DFT results

| compound | space group | method | result |
|---|---|---|---|
| As3LaPd4 | P4/mmm | r2SCAN | energy above the hull (EAH) 63 meV/atom; cohesive energy (E_coh) 4.34 eV atom⁻¹; density of states at the Fermi level 0.47 per eV per atom; Sommerfeld parameter γ from the bare DOS at E_F 8.96 mJ/(mol K²); calculated density 8.82 g/cm³ |
| GaPd3Sb4Sr2 | P-4m2 | r2SCAN | energy above the hull (EAH) 64 meV/atom; cohesive energy (E_coh) 3.62 eV atom⁻¹; density of states at the Fermi level 0.34 per eV per atom; Sommerfeld parameter γ from the bare DOS at E_F 8.0 mJ/(mol K²); calculated density 7.25 g/cm³; formation enthalpy with spin-orbit coupling -0.723 eV atom⁻¹ |
| LaSe3Y2 | P-3m1 | r2SCAN+rVV10 | energy above the hull (EAH) 0.0 meV/atom; cohesive energy (E_coh) 5.63 eV atom⁻¹; density of states at the Fermi level 0.53 per eV per atom; Sommerfeld parameter γ from the bare DOS at E_F 7.44 mJ/(mol K²); calculated density 6.12 g/cm³ |
| Pt9Sb2Y | P4/mmm | r2SCAN | energy above the hull (EAH) 94 meV/atom; cohesive energy (E_coh) 5.48 eV atom⁻¹; density of states at the Fermi level 0.38 per eV per atom; Sommerfeld parameter γ from the bare DOS at E_F 10.7 mJ/(mol K²); calculated density 17.19 g/cm³; formation enthalpy with spin-orbit coupling -0.409 eV atom⁻¹ |
| Co4Ti3Zr | P4/mmm | r2SCAN | energy above the hull (EAH) 32 meV/atom; cohesive energy (E_coh) 5.19 eV atom⁻¹; density of states at the Fermi level 0.58 per eV per atom; Sommerfeld parameter γ from the bare DOS at E_F 10.88 mJ/(mol K²); calculated density 6.90 g/cm³ |
| CLa2Sc2Si2 | I4/mmm | r2SCAN | energy above the hull (EAH) 0.0 meV/atom; cohesive energy (E_coh) 5.54 eV atom⁻¹; density of states at the Fermi level 0.08 per eV per atom; Sommerfeld parameter γ from the bare DOS at E_F 1.40 mJ/(mol K²); calculated density 4.52 g/cm³ |
| Ta2NiP | Amm2 | r2SCAN | energy above the hull (EAH) 30 meV/atom; cohesive energy (E_coh) 6.72 eV atom⁻¹; density of states at the Fermi level 0.39 per eV per atom; Sommerfeld parameter γ from the bare DOS at E_F 3.68 mJ/(mol K²); calculated density 13.16 g/cm³; formation enthalpy with spin-orbit coupling -0.729 eV atom⁻¹ |
| BaO56P4W16 | C2/m | r2SCAN+U | energy above the hull (EAH) 5 meV/atom; density of states at the Fermi level 0.11 per eV per atom; Sommerfeld parameter γ from the bare DOS at E_F 19.2 mJ/(mol K²); calculated density 6.47 g/cm³; Fermi-level DOS including spin-orbit effects 0.11 per eV per atom |
| K3CaNp2O9 | P-3m1 | r2SCAN | energy above the hull (EAH) 49 meV/atom; cohesive energy (E_coh) 5.35 eV atom⁻¹; density of states at the Fermi level 0.74 per eV per atom; Sommerfeld parameter γ from the bare DOS at E_F 26.4 mJ/(mol K²); calculated density 5.52 g/cm³; formation enthalpy with spin-orbit coupling -2.797 eV atom⁻¹ |
| AuCa3Si3 | C2/m | r2SCAN | energy above the hull (EAH) 6 meV/atom; cohesive energy (E_coh) 4.05 eV atom⁻¹; density of states at the Fermi level 0.22 per eV per atom; Sommerfeld parameter γ from the bare DOS at E_F 3.57 mJ/(mol K²); calculated density 4.22 g/cm³; formation enthalpy with spin-orbit coupling -0.681 eV atom⁻¹ |
| AgAuGa | P-6m2 | r2SCAN | energy above the hull (EAH) 54 meV/atom; cohesive energy (E_coh) 3.14 eV atom⁻¹; density of states at the Fermi level 0.30 per eV per atom; Sommerfeld parameter γ from the bare DOS at E_F 2.16 mJ/(mol K²); calculated density 12.06 g/cm³; formation enthalpy with spin-orbit coupling -0.103 eV atom⁻¹ |
| GeNi3Zn2 | Cmmm | r2SCAN | energy above the hull (EAH) 29 meV/atom; cohesive energy (E_coh) 3.69 eV atom⁻¹; density of states at the Fermi level 0.49 per eV per atom; Sommerfeld parameter γ from the bare DOS at E_F 6.90 mJ/(mol K²); calculated density 8.90 g/cm³ |